First-principles data

According to r2SCAN+rVV10, Ta2PdSe2S4 in C2/m has a plasma frequency of 1.92 eV, a rms Fermi velocity of 4.11 ×10⁵ m/s, a resistivity times mean free path of 62.1 ×10⁻¹⁶ Ω m², a lowest plasma frequency of 0.34 eV, a highest plasma frequency of 3.13 eV and a resistivity times mean free path along best axis of 24.3 ×10⁻¹⁶ Ω m². According to DFT-r2SCAN, intermetallic V2FeRh in P4/mmm has a plasma frequency of 5.00 eV, a rms Fermi velocity of 3.74 ×10⁵ m/s, a resistivity times mean free path of 7.80 ×10⁻¹⁶ Ω m², a lowest plasma frequency of 4.93 eV, a highest plasma frequency of 5.12 eV and a resistivity times mean free path along best axis of 7.69 ×10⁻¹⁶ Ω m². At the DFT-r2SCAN level, intermetallic CoNi2Zn8 in Immm shows a plasma frequency of 4.23 eV, a rms Fermi velocity of 6.12 ×10⁵ m/s, a resistivity times mean free path of 18.0 ×10⁻¹⁶ Ω m², a lowest plasma frequency of 2.83 eV, a highest plasma frequency of 5.24 eV and a resistivity times mean free path along best axis of 11.8 ×10⁻¹⁶ Ω m². According to r2SCAN+rVV10, CuGeSe3 in C2/m has a plasma frequency of 2.28 eV, a rms Fermi velocity of 3.29 ×10⁵ m/s, a resistivity times mean free path of 33.3 ×10⁻¹⁶ Ω m², a lowest plasma frequency of 0.95 eV, a highest plasma frequency of 2.88 eV and a resistivity times mean free path along best axis of 23.7 ×10⁻¹⁶ Ω m². At the DFT-r2SCAN level, intermetallic HfTi5Mn4 in P4/mmm shows a plasma frequency of 3.88 eV, a rms Fermi velocity of 2.89 ×10⁵ m/s, a resistivity times mean free path of 10.0 ×10⁻¹⁶ Ω m², a lowest plasma frequency of 2.13 eV, a highest plasma frequency of 4.50 eV and a resistivity times mean free path along best axis of 7.46 ×10⁻¹⁶ Ω m². At the DFT-r2SCAN level, intermetallic Ca4TlPb3 in P4/mmm shows a plasma frequency of 5.85 eV, a rms Fermi velocity of 9.76 ×10⁵ m/s, a resistivity times mean free path of 15.0 ×10⁻¹⁶ Ω m², a lowest plasma frequency of 3.62 eV, a highest plasma frequency of 6.69 eV and a resistivity times mean free path along best axis of 11.9 ×10⁻¹⁶ Ω m². According to DFT-r2SCAN, intermetallic HfZrAg3 in P4/nmm has a plasma frequency of 3.05 eV, a rms Fermi velocity of 4.94 ×10⁵ m/s, a resistivity times mean free path of 26.9 ×10⁻¹⁶ Ω m², a lowest plasma frequency of 1.92 eV, a highest plasma frequency of 3.48 eV and a resistivity times mean free path along best axis of 20.5 ×10⁻¹⁶ Ω m². At the DFT-r2SCAN level, intermetallic BaNiZnGa2 in P4/mmm shows a plasma frequency of 2.94 eV, a rms Fermi velocity of 4.41 ×10⁵ m/s, a resistivity times mean free path of 27.8 ×10⁻¹⁶ Ω m², a lowest plasma frequency of 2.66 eV, a highest plasma frequency of 3.06 eV and a resistivity times mean free path along best axis of 25.5 ×10⁻¹⁶ Ω m². At the DFT-r2SCAN level, neodymium ruthenium silicide (NdRuSi3) in I4mm shows a plasma frequency of 4.41 eV, a rms Fermi velocity of 6.16 ×10⁵ m/s, a resistivity times mean free path of 16.8 ×10⁻¹⁶ Ω m², a lowest plasma frequency of 4.00 eV, a highest plasma frequency of 5.12 eV and a resistivity times mean free path along best axis of 12.3 ×10⁻¹⁶ Ω m². At the DFT-r2SCAN level, intermetallic TaNb12Bi3 in Pmmm shows a plasma frequency of 1.90 eV, a rms Fermi velocity of 2.17 ×10⁵ m/s, a resistivity times mean free path of 33.2 ×10⁻¹⁶ Ω m², a lowest plasma frequency of 1.81 eV, a highest plasma frequency of 1.98 eV and a resistivity times mean free path along best axis of 31.8 ×10⁻¹⁶ Ω m². According to DFT-r2SCAN, intermetallic Rh6IrCu in P4/mmm has a plasma frequency of 5.64 eV, a rms Fermi velocity of 3.55 ×10⁵ m/s, a resistivity times mean free path of 6.16 ×10⁻¹⁶ Ω m², a lowest plasma frequency of 4.92 eV, a highest plasma frequency of 5.96 eV and a resistivity times mean free path along best axis of 5.62 ×10⁻¹⁶ Ω m². At the DFT-r2SCAN level, Mn3Ni3Sn2 in R3m shows a plasma frequency of 3.29 eV, a rms Fermi velocity of 3.53 ×10⁵ m/s, a resistivity times mean free path of 18.0 ×10⁻¹⁶ Ω m², a lowest plasma frequency of 2.63 eV, a highest plasma frequency of 3.58 eV and a resistivity times mean free path along best axis of 15.1 ×10⁻¹⁶ Ω m². At the DFT-r2SCAN level, Mo3Te4 in R-3 shows a plasma frequency of 0.98 eV, a rms Fermi velocity of 1.90 ×10⁵ m/s, a resistivity times mean free path of 108 ×10⁻¹⁶ Ω m², a lowest plasma frequency of 0.67 eV, a highest plasma frequency of 1.10 eV and a resistivity times mean free path along best axis of 90.6 ×10⁻¹⁶ Ω m². According to DFT-r2SCAN, strontium gallium germanide (Sr2GaGe) in Amm2 has a plasma frequency of 2.19 eV, a rms Fermi velocity of 4.02 ×10⁵ m/s, a resistivity times mean free path of 42.5 ×10⁻¹⁶ Ω m², a lowest plasma frequency of 0.88 eV, a highest plasma frequency of 3.33 eV and a resistivity times mean free path along best axis of 18.8 ×10⁻¹⁶ Ω m². At the DFT-r2SCAN level, intermetallic PdAuAl in P-62m shows a plasma frequency of 5.23 eV, a rms Fermi velocity of 9.44 ×10⁵ m/s, a resistivity times mean free path of 17.5 ×10⁻¹⁶ Ω m², a lowest plasma frequency of 5.04 eV, a highest plasma frequency of 5.58 eV and a resistivity times mean free path along best axis of 14.8 ×10⁻¹⁶ Ω m². At the DFT-r2SCAN level, intermetallic YAu2Al3 in P6/mmm shows a plasma frequency of 5.44 eV, a rms Fermi velocity of 9.22 ×10⁵ m/s, a resistivity times mean free path of 15.7 ×10⁻¹⁶ Ω m², a lowest plasma frequency of 5.07 eV, a highest plasma frequency of 5.62 eV and a resistivity times mean free path along best axis of 14.3 ×10⁻¹⁶ Ω m². According to DFT-r2SCAN, intermetallic ScTiRuRh in P4mm has a plasma frequency of 2.98 eV, a rms Fermi velocity of 4.64 ×10⁵ m/s, a resistivity times mean free path of 27.6 ×10⁻¹⁶ Ω m², a lowest plasma frequency of 2.71 eV, a highest plasma frequency of 3.10 eV and a resistivity times mean free path along best axis of 25.0 ×10⁻¹⁶ Ω m². According to DFT-r2SCAN, intermetallic TaFeGa in Imma has a plasma frequency of 3.56 eV, a rms Fermi velocity of 3.97 ×10⁵ m/s, a resistivity times mean free path of 16.4 ×10⁻¹⁶ Ω m², a lowest plasma frequency of 3.27 eV, a highest plasma frequency of 3.76 eV and a resistivity times mean free path along best axis of 14.8 ×10⁻¹⁶ Ω m². At the DFT-r2SCAN level, intermetallic Sc2PtZn2 in Cmmm shows a plasma frequency of 4.94 eV, a rms Fermi velocity of 5.65 ×10⁵ m/s, a resistivity times mean free path of 11.8 ×10⁻¹⁶ Ω m², a lowest plasma frequency of 3.55 eV, a highest plasma frequency of 5.98 eV and a resistivity times mean free path along best axis of 8.60 ×10⁻¹⁶ Ω m². At the DFT-r2SCAN level, YZrS in P4/nmm shows a plasma frequency of 2.24 eV, a rms Fermi velocity of 3.33 ×10⁵ m/s, a resistivity times mean free path of 35.3 ×10⁻¹⁶ Ω m², a lowest plasma frequency of 2.16 eV, a highest plasma frequency of 2.39 eV and a resistivity times mean free path along best axis of 32.8 ×10⁻¹⁶ Ω m². According to DFT-r2SCAN, BaSrNi2P2 in P-3m1 has a plasma frequency of 4.18 eV, a rms Fermi velocity of 4.49 ×10⁵ m/s, a resistivity times mean free path of 15.1 ×10⁻¹⁶ Ω m², a lowest plasma frequency of 0.85 eV, a highest plasma frequency of 5.08 eV and a resistivity times mean free path along best axis of 10.3 ×10⁻¹⁶ Ω m². According to DFT-r2SCAN, intermetallic Ba2MgZn in P4/mmm has a plasma frequency of 4.09 eV, a rms Fermi velocity of 5.72 ×10⁵ m/s, a resistivity times mean free path of 17.3 ×10⁻¹⁶ Ω m², a lowest plasma frequency of 3.97 eV, a highest plasma frequency of 4.31 eV and a resistivity times mean free path along best axis of 15.4 ×10⁻¹⁶ Ω m². According to r2SCAN+rVV10, CsMnP2S7 in C2 has a plasma frequency of 0.55 eV, a rms Fermi velocity of 1.59 ×10⁵ m/s, a resistivity times mean free path of 275 ×10⁻¹⁶ Ω m², a lowest plasma frequency of 0.19 eV, a highest plasma frequency of 0.66 eV and a resistivity times mean free path along best axis of 193 ×10⁻¹⁶ Ω m². At the DFT-r2SCAN level, intermetallic Ag3Zn7Ga2 in P2/m shows a plasma frequency of 6.45 eV, a rms Fermi velocity of 10.2 ×10⁵ m/s, a resistivity times mean free path of 12.9 ×10⁻¹⁶ Ω m², a lowest plasma frequency of 6.15 eV, a highest plasma frequency of 6.96 eV and a resistivity times mean free path along best axis of 10.9 ×10⁻¹⁶ Ω m². At the DFT-r2SCAN level, intermetallic SrPdAuAl2 in P4/nmm shows a plasma frequency of 4.78 eV, a rms Fermi velocity of 6.54 ×10⁵ m/s, a resistivity times mean free path of 14.6 ×10⁻¹⁶ Ω m², a lowest plasma frequency of 3.64 eV, a highest plasma frequency of 5.26 eV and a resistivity times mean free path along best axis of 12.1 ×10⁻¹⁶ Ω m². At the DFT-r2SCAN level, calcium palladium antimonide (CaPdSb) in Pnma shows a plasma frequency of 3.74 eV, a rms Fermi velocity of 5.21 ×10⁵ m/s, a resistivity times mean free path of 19.1 ×10⁻¹⁶ Ω m², a lowest plasma frequency of 3.00 eV, a highest plasma frequency of 4.65 eV and a resistivity times mean free path along best axis of 12.0 ×10⁻¹⁶ Ω m². At the DFT-r2SCAN level, intermetallic Rh3Pd2Ga3 in Immm shows a plasma frequency of 3.76 eV, a rms Fermi velocity of 3.31 ×10⁵ m/s, a resistivity times mean free path of 14.0 ×10⁻¹⁶ Ω m², a lowest plasma frequency of 3.08 eV, a highest plasma frequency of 4.41 eV and a resistivity times mean free path along best axis of 9.91 ×10⁻¹⁶ Ω m². At the DFT-r2SCAN level, nickel telluride (Ni2Te3) in R-3c shows a plasma frequency of 4.06 eV, a rms Fermi velocity of 4.87 ×10⁵ m/s, a resistivity times mean free path of 15.7 ×10⁻¹⁶ Ω m², a lowest plasma frequency of 3.88 eV, a highest plasma frequency of 4.39 eV and a resistivity times mean free path along best axis of 14.5 ×10⁻¹⁶ Ω m². At the DFT-r2SCAN level, intermetallic NbZn3Al3 in R-3m shows a plasma frequency of 5.33 eV, a rms Fermi velocity of 9.19 ×10⁵ m/s, a resistivity times mean free path of 16.3 ×10⁻¹⁶ Ω m², a lowest plasma frequency of 4.58 eV, a highest plasma frequency of 5.67 eV and a resistivity times mean free path along best axis of 14.6 ×10⁻¹⁶ Ω m². According to DFT-r2SCAN, intermetallic ScCoIr in Imma has a plasma frequency of 3.79 eV, a rms Fermi velocity of 3.69 ×10⁵ m/s, a resistivity times mean free path of 14.3 ×10⁻¹⁶ Ω m², a lowest plasma frequency of 3.67 eV, a highest plasma frequency of 4.02 eV and a resistivity times mean free path along best axis of 13.5 ×10⁻¹⁶ Ω m². According to DFT-r2SCAN, intermetallic LiYb2Pt2 in Immm has a plasma frequency of 2.59 eV, a rms Fermi velocity of 1.57 ×10⁵ m/s, a resistivity times mean free path of 15.9 ×10⁻¹⁶ Ω m², a lowest plasma frequency of 2.20 eV, a highest plasma frequency of 3.09 eV and a resistivity times mean free path along best axis of 12.0 ×10⁻¹⁶ Ω m². At the DFT-r2SCAN level, lanthanum tin germanide (LaSnGe2) in P4/mmm shows a plasma frequency of 6.97 eV, a rms Fermi velocity of 8.98 ×10⁵ m/s, a resistivity times mean free path of 9.85 ×10⁻¹⁶ Ω m², a lowest plasma frequency of 6.44 eV, a highest plasma frequency of 7.22 eV and a resistivity times mean free path along best axis of 9.25 ×10⁻¹⁶ Ω m².